formula, symmetry, functional, result
Rb2NaPu3O12, "R-3m, #166", r²SCAN, cell volume (hexagonal axes) 952.0 Å³; number of formula units Z 3; volume per atom 17.63 Å³
LiMnAsO4, Cmcm, r2SCAN+U, conventional cell volume 316.4 Å³; number of formula units Z 4
Ti3Pt2NiGe3, "P3m1, #156", PET-OMat-S (machine-learned potential), unit-cell volume 153.4 Å³; number of atoms in the cell 9; volume per atom 17.04 Å³
MnWI5, "Cmme, #67", r2SCAN+U+rVV10, unit-cell volume 1120 Å³; number of atoms in the cell 28